r2SCAN meta-GGA run on Fe4Pt5Zn in P4/mmm finished: formation energy per atom = -0.40 eV/atom
DFT (PBEsol) run on Mg2Sb2Se3SI2 in Cm finished: formation energy per atom = -0.79 eV/atom
r²SCAN+rVV10 run on C6H7BrClN in P-1 finished: formation energy per atom = -0.18 eV/atom
r2SCAN meta-GGA run on Sc2In2N (scandium indium nitride) in R-3m finished: formation energy per atom = -1.05 eV/atom
r2SCAN meta-GGA run on GaAlAs2 in Cm finished: formation energy per atom = -0.53 eV/atom
r²SCAN+rVV10 run on Cs2GeO2Se in P2_1/m finished: formation energy per atom = -1.64 eV/atom
r2SCAN meta-GGA run on CaNb2Se4 (calcium niobium selenide) in Pbcn finished: formation energy per atom = -1.36 eV/atom
HSE06 hybrid DFT run on In3Te2 (indium telluride) in R-3m (remark: doubtful: it includes the strain energy of another functional's geometry) finished: formation energy per atom = -0.30 eV/atom